Calculated properties

| Formula | Space group | Functional | Result |
|---|---|---|---|
| CdHg<sub>4</sub>S<sub>5</sub> | R3m, No. 160 | DFT-PBEsol | unit cell volume (hexagonal axes) 760.0 Å³; number of formula units Z 3 |
| AgLaO<sub>2</sub> | R-3m, No. 166 | DFT-HSE06 | unit cell volume (hexagonal axes) 233.1 Å³; number of formula units Z 3; volume per atom 19.43 Å³ |